Compound, Symmetry, System, Method, Remark, Result
MnN, I4/mmm, "point defect O_N, 1 in every 16 substituted", DFT (r2SCAN), doubtful: the result may have an error that comes from the set-up or the analysis, net magnetic moment of the simulation cell (spin only) 0.288 Bohr magnetons
LiCuIn2Se4, I-42m, "neutral In vacancy, 32-atom cell", MS-B86bl, -, net magnetic moment of the simulation cell (spin only) 2.904 Bohr magnetons; largest single-site spin moment (m_max) 0.238 Bohr magnetons
Cs2GeAs2, Ibam, "point defect V_Cs^0, 30-site supercell", DFT (r2SCAN), "doubtful: the moment doesn't fit the electron count, so bands are partly filled on this k-mesh", net magnetic moment of the simulation cell (spin only) 0.779 Bohr magnetons; largest single-site spin moment (m_max) 0.085 Bohr magnetons
HgGeF6, R-3, "point defect In_Hg, 1 in every 4 substituted", DFT (r2SCAN), doubtful, net magnetic moment of the simulation cell (spin only) 0.399 Bohr magnetons; largest single-site spin moment (m_max) 0.035 Bohr magnetons
GaAl2As3, Cmc21, "neutral Ga vacancy, 72-atom cell", DFT-PBEsol, doubtful, net magnetic moment of the simulation cell (spin only) 0.489 Bohr magnetons; largest single-site spin moment (m_max) 0.081 Bohr magnetons
3R-GaSe, -, "point defect Li_Se (site 2 of 2), 1 in every 14 substituted", DFT (r2SCAN), -, net magnetic moment of the simulation cell (spin only) 1 Bohr magnetons; largest single-site spin moment (m_max) 0.087 Bohr magnetons
GaAlAs2, P3m1, "point defect Pb_Ga (site 1 of 3), 1 in every 12 substituted", DFT-PBEsol, "doubtful: the moment doesn't fit the electron count, so bands are partly filled on this k-mesh", net magnetic moment of the simulation cell (spin only) 0.504 Bohr magnetons; largest single-site spin moment (m_max) 0.041 Bohr magnetons
Pb6S5Te, P-3m1, "point defect V_Pb^0 (site 2 of 3), 36-site supercell", AM05, "doubtful: the moment doesn't fit the electron count, so bands are partly filled on this k-mesh", net magnetic moment of the simulation cell (spin only) 1.503 Bohr magnetons; largest single-site spin moment (m_max) 0.080 Bohr magnetons
Mg3RuO6, R-3, "Mn substituting for Ru (site 2 of 2), 1 in 4", HISS, -, net magnetic moment of the simulation cell (spin only) 7 Bohr magnetons; largest single-site spin moment (m_max) 2.842 Bohr magnetons
gamma-Y2Si2O7, -, "point defect Sb_Si, 1 in every 8 substituted", TM, -, net magnetic moment of the simulation cell (spin only) 1 Bohr magnetons; largest single-site spin moment (m_max) 0.211 Bohr magnetons